Simulation summary

Fd-3m LaRh2(110) on Cmcm InBr(110); r2SCAN+rVV10 (remark: this method failed a lab check: work of separation); work of separation: 1.93 J/m²
Pt3Sn(111) on SiO2(0001) (quartz structure); r2SCAN+rVV10 (remark: this method failed a lab check: a work of adhesion's change between two substrates); work of separation: 0.35 J/m²; work of adhesion (at most twice the metal's surface energy): 0.35 J/m²; contact angle: 143 degrees
cubic RbI(100)/orthorhombic Sr3P4(110) stack; r2SCAN+rVV10; work of separation: 0.44 J/m²; shortest distance across: 3.17 Å; interface dipole: -1.15 eV
bcc Na(110)/rhombohedral CaCN2(01-12) stack; r2SCAN+rVV10 (remark: this method failed a lab check: work of separation); work of separation: 0.326 J/m²